r2SCAN meta-GGA gives Cs4OBrF [P21/m] a r2SCAN-calculated gap in the absence of spin-orbit effects of 2.05 eV.
r2SCAN meta-GGA predicts that Ag$_2$AlF$_5$ [#63] has a r2SCAN-calculated gap in the absence of spin-orbit effects of 2.15 eV.